## hexagonal W3Te4Se2 (P-6m2, hexagonal)
r²SCAN+rVV10 results
hole effective mass in the ab plane: 0.52 m₀
hole effective mass along c: 14 m₀